Simulation summary

NiIn3 in P42/mnm, no. 136, (100) face, film 6.8 angstroms in thickness by SevenNet-0 (machine-learned potential) -> surface energy γ 0.61 J m-2